First-principles data

formula	space group	system	functional	remark	result
high-pressure clinoenstatite (magnesium metasilicate)	C2/c, no. 15	at 600 K	r2SCAN	-	median speed (heat carriers along the best direction) 4.0 km/s; median lifetime (heat carriers along the best direction) 2.4 ps
Sc5CoAl4	P4/mmm, no. 123	-	r2SCAN	-	colour CIELAB (L*) 79; colour CIELAB (a*) -1; colour CIELAB (b*) 2; colour CIELAB (C*) 2
Ti2NiAl3	R-3m, no. 166	-	r2SCAN	-	density of states within about 0.2 eV of the Fermi level 0.905 states/eV per atom
TiB	Pnma	dilute Co solute	r2SCAN	it replaces B; with a chemical potential of -1.79 eV for the replaced atom	heat of solution from its element 1.04 eV
La2NiPt3Si4	P-4m2, no. 115	-	r2SCAN	-	plasma frequency 4.31 eV; rms Fermi velocity 4.75 ×10⁵ m/s; resistivity times mean free path 13.4 ×10⁻¹⁶ Ω m²; lowest plasma frequency 2.36 eV; highest plasma frequency 5.01 eV; resistivity times mean free path along best axis 10.0 ×10⁻¹⁶ Ω m²
TlMoHBr6	C2, no. 5	-	r2SCAN+U+rVV10	-	net moment 0.00 μB per atom
LiYbSb	Pnma, no. 62	holes in the valence band	r2SCAN with spin–orbit coupling	The undoped crystal's own electrons and holes change the coefficient by 10 μV/K or more up to 10²¹ per cm³ at 300 K, up to 10²¹ at 600 K and up to 10²¹ at 900 K, and the second set's often at heavier doping and lower temperature too. Those values, of which some even have their sign reversed, hang on the overlap, and on giving electrons and holes the same relaxation time. r2SCAN can close a real gap; The holes are so heavy that they may hop rather than move in bands, which the calculation assumes	Seebeck coefficient at 300 K (doping 1e+18 per cm³) -76 μV/K; Seebeck coefficient at 300 K (doping 1e+19 per cm³) -76 μV/K; Seebeck coefficient at 300 K (doping 1e+20 per cm³) -77 μV/K; Seebeck coefficient at 300 K (doping 1e+21 per cm³) -87 μV/K
Ag3TaSe4	P-43m, no. 215	at 300 K	r2SCAN+rVV10	-	frequency below which heat is carried in 100 nm grains (50%) 26 cm-1; frequency below which heat is carried in 100 nm grains (90%) 51 cm-1
AgMn2InSe4	I-42m, no. 121	-	r2SCAN+rVV10 and HSE06	-	elastic constant (C11) 65.6 GPa; elastic constant (C12) 49.4 GPa; elastic constant (C13) 49.1 GPa; elastic constant (C33) 63.4 GPa; elastic constant (C44) 18.0 GPa; elastic constant (C66) 18.9 GPa
beta-calcium nitride (0001)	-	-	r2SCAN	-	surface energy 0.86 J/m²
BaCuO2	P4/mmm	-	HSE06	-	mean electron mass 0.39 electron masses
Sc3As2Te	P63/mmc, no. 194	-	r2SCAN	-	plasma energy 2.9 eV; root mean square Fermi speed 0.49 ×10⁶ m/s; coupling weighted logarithmic mean phonon energy 22 meV; coupling weighted root mean square phonon energy 25 meV; lambda times mean square phonon energy 81 meV²; phonon energy below which half of lambda lies 26 meV
RbKFe4S6	Amm2, no. 38	-	r2SCAN	-	mean Bader basin volume (Rb) 27.9 Å³; mean Bader basin volume (K) 23.1 Å³; mean Bader basin volume (Fe) 11.7 Å³; mean Bader basin volume (S) 31.0 Å³
SrNb2Se4	P212121, no. 19	-	r2SCAN	-	energy of formation -1.40 eV per atom
In4Ga2P3Bi3	Pmm2, no. 25	-	PBEsol	-	lowest optical phonon at the zone centre (negative if imaginary) 15.30 cm⁻¹
GaAlAs2	P3m1	-	PBEsol	-	theoretical band gap 0.82 eV
Pt5SSe4Te5	P3m1, no. 156	neutral Cu at an interstitial site, 45-atom cell	r2SCAN+rVV10	-	largest shift of a host atom 0.172 Å
LiReO2F4	P-421m, no. 113	holes in the valence band	r2SCAN with spin–orbit coupling	The holes are so heavy that they may hop rather than move in bands, which the calculation assumes	Seebeck coefficient at 900 K (doping 1e+18 per cm³) 863 μV/K; Seebeck coefficient at 900 K (doping 1e+19 per cm³) 664 μV/K; Seebeck coefficient at 900 K (doping 1e+20 per cm³) 466 μV/K; Seebeck coefficient at 900 K (doping 1e+21 per cm³) 264 μV/K
1T-platinum ditelluride	-	-0.5% uniaxial strain along [11-20]	HSE12+SOC	-	density of states within about 0.2 eV of the Fermi level 0.290 states/eV per atom; mean Fermi velocity 4.854 10⁵ m/s; energy relative to the unstrained cell 0.144 meV/atom; uniaxial stress, positive in tension -0.516 GPa
Ca2Cu4AlGe3	P-4m2, no. 115	-	r2SCAN	-	absorption of a small sphere in water (400 to 700 nm) 25 μm²/μm³; absorption of a small sphere in water (700 to 1350 nm) 6.2 μm²/μm³
BiN2F5	Immm	-1.5% biaxial strain in the (100) plane	HSE06+D3	-	volume 17.9 Å³ per atom
AcZn2VN4	I-42m, no. 121	-	MN15	-	theoretical smallest direct gap 4.445 eV
ScPd3Al2	P4/mmm, no. 123	-	r2SCAN	-	volume 15.3 Å³ per atom
MgRu3Si2	P4/mmm, no. 123	-	r2SCAN	-	nearest neighbours (Ru–Si) 2.44 Å; nearest neighbours (Mg–Ru) 2.73 Å
MnPaI6	C2/m, no. 12	-	r2SCAN+U+rVV10 shifted to the HSE06 gap	-	onset of direct absorption at 1 per μm 4.09 eV; theoretical onset above band gap 1.14 eV; onset of direct absorption at 10 per μm 4.31 eV; direct absorption at 589 nm 0.00 per μm; efficiency of an ideal solar cell 0.5 μm thick by direct absorption 0.7 %
HoMoO4Cl	C2/m, no. 12	-	r2SCAN	-	shear modulus 22.6 GPa; Young's modulus 62.2 GPa; Poisson ratio 0.37; density 5.03 g/cm³; hydrostatic bulk modulus 81.5 GPa; universal anisotropy index 8.2
Cu2ZnSiTe3S	Cm	-	r2SCAN	-	volume 24.2 Å³ per atom
Hf3Mo2Zn	Cmmm, no. 65	-	r2SCAN	-	quadrupole coupling size (Zn) 4.55 MHz; highest NQR line (Zn) 1.30 MHz
TlLaSe2	R-3m, no. 166	-	r2SCAN+rVV10	-	lattice thermal conductivity along a at 300 K by the Boltzmann equation in r2SCAN 1.51 W/(m K); lattice thermal conductivity along b at 300 K by the Boltzmann equation in r2SCAN 1.51 W/(m K); lattice thermal conductivity along c at 300 K by the Boltzmann equation in r2SCAN 1.03 W/(m K); free path beyond which half of the heat is carried at 300 K by the Boltzmann equation in r2SCAN 6.6 nm; mean lattice thermal conductivity with one isotope of each element at 300 K by the Boltzmann equation in r2SCAN 1.36 W/(m K); share of the heat-carrying phonons' scattering that is by four-phonon collisions at 300 K by the Boltzmann equation in r2SCAN 19.0 %
Ca6RuO8	Fm-3m, no. 225	-	r2SCAN shifted to the HSE06 gap	-	direct absorption at 589 nm 0.00 per μm; efficiency of an ideal solar cell 0.5 μm thick by direct absorption 1.3 %
DyPd2Si2	I4/mmm	-	r2SCAN	-	mean Bader basin volume (Dy) 16.2 Å³; mean Bader basin volume (Pd) 18.6 Å³; mean Bader basin volume (Si) 15.5 Å³
In2UTe3	C2/m, no. 12	-	r2SCAN+rVV10	-	net moment 0.39 μB per atom